Computed values

When Fe$_3$Ge$_2$B (space group P6/mmm) is calculated with DFT (r2SCAN), the largest atomic magnetic moment is 2.10 μ_B, the magnetization is 0.00 T, the abs(P(E$_F$)) is 0.0 % and the energy gain of the FM state over the most stable alternative spin configuration is -24 meV per magnetic atom.
When CoRuP (space group F-43m) is calculated with DFT (LDA), the ρ is 8.65 g/cm³ and the DOS at E$_F$ is 1.20 per eV per atom.
We ran DFT-PBE on Li$_{15}$Gd$_2$Cu$_3$ (space group P4/mmm) and found that its net magnetization is 0.00 Bohr magnetons per atom.
When RbNaSiO$_3$ (space group Cmce) is calculated with a symmetry test for piezoelectricity, the absolute c-axis piezoelectric strain coefficient d$_{33}$ is 0.0 pC/N, the maximum electromechanical coupling coefficient k_t² is 0.0 %, the maximum longitudinal piezoelectric coefficient d$_{33}$ is 0.0 pC/N, the highest longitudinal piezoelectric stress constant is 0.00 C/m2, the maximum e$_{31}$,f is 0.00 C/m2 and the maximum longitudinal piezoelectric voltage coefficient is 0 mV m/N.
When CoSi (cobalt monosilicide) (space group P6/mmm) is calculated with DFT (r2SCAN), the net magnetization is 0.00 Bohr magnetons per atom.
We ran r2SCAN+rVV10, for the best-conducting or the mean polarisation on Ta$_2$Te (space group P4/nmm) and found that its E$_{pl}$ of the lowest plasmon mode (best-conducting or average polarization) is 20.66 eV.
When Li$_2$Zr$_5$S$_8$ (space group C2/m) is calculated with r2SCAN, from the optical spectrum, the intraband plasma frequency is 3.81 eV.
When HfTaCN (space group R3m) is calculated with DFT (r2SCAN), the ρ is 14.00 g/cm³, the cohesive energy is 7.92 eV/atom and the DOS at E$_F$ is 0.29 per eV per atom.
When K$_4$V$_7$O$_{16}$ (space group Cm) is calculated with r2SCAN+U, the heat of formation is -2.39 eV/atom.
We ran DD-r2SCANH with spin-orbit coupling on Ca$_2$H$_3$Br (space group R-3m) and found that its calculated energy gap is 1.83 eV.
We ran r2SCAN+rVV10 on NaAgFe2Se4 (space group Cm) and found that its net magnetization is 0.00 Bohr magnetons per atom.
We ran DFT-PBEsol on silicon on the arsenic site in CuPt-ordered GaAs$_{0.5}$Sb$_{0.5}$ (space group R3m) (site fraction 1/7) and found that its energy of substitution is 0.88 eV.